Calculated properties

Q: What does DFT-HSE06 give for YMnIrGe2 in F222?
A: The cell volume (20 atoms) is 354.8 Å³ and the volume per atom is 17.74 Å³.

Task: estimate the r2SCAN+rVV10 result for Ge3TeSe2 in Cmc2_1.
Answer: cell volume 1223 Å³ and number of atoms in the cell 48

Q: What does DFT-r2SCAN give for BaAg2HfSe4 (barium silver hafnium selenide) in I222?
A: The cell volume is 455.4 Å³, the number of formula units Z is 2 and the volume per atom is 28.46 Å³.

Q: What does DFT-r2SCAN give for ScUO4 (scandium uranium oxide) in C2/c?
A: The cell volume (24 atoms) is 283.7 Å³.

Q: What does SevenNet-l3i5 (machine-learned potential) give for the Pt-Co-Cu compound Pt4CoCu5 in C2/m?
A: The cell volume is 265.7 Å³ and the number of formula units Z is 2.

Task: estimate the DFT-r2SCAN result for InGaAl6As8 (indium gallium aluminum arsenide) in Imm2.
Answer: cell volume 752.3 Å³ and number of formula units Z 2

Q: What does DFT-r2SCAN give for half-Heusler TiPdSb?
A: The cell volume is 241.3 Å³ and the number of formula units Z is 4.

Q: What does MACE-MPA-0 (machine-learned potential) give for SrMnO3 (strontium manganese oxide) in P6_3/mmc?
A: The cell volume (10 atoms) is 128.9 Å³ and the volume per atom is 12.89 Å³.

Task: estimate the PET-OMat-S (machine-learned potential) result for PuCu2Si2 (plutonium copper silicide) in I4/mmm (remark: not the ground state).
Answer: cell volume 158.5 Å³ and number of formula units Z 2

Task: estimate the DFT-PBEsol result for PdRhO4 (palladium rhodium oxide) in P2/m.
Answer: cell volume 123.1 Å³ and number of formula units Z 2

Task: estimate the DFT-r2SCAN result for CaMn3P2 (calcium manganese phosphide) in C2/m.
Answer: cell volume (Z = 4) 422.6 Å³

Q: What does DFT-r2SCAN give for B2 FeCo?
A: The cell volume (2 atoms) is 22.86 Å³.